PtNi [R-3m] (+0.5% biaxial strain in the (11-20) plane) was studied in LDA+SOC, where its magnetic moment per atom equals 0.4 μ_B/atom. When unstrained PtNi (disordered, Fm-3m) is measured, the saturation moment per atom is 0.25 μB (disordered, vibrating sample magnetometer). Ca1 Fe1 O6 Sn2 [P4_2/nmc] was studied in r²SCAN+U, where its magnetic moment per atom equals 0.4 μ_B/atom.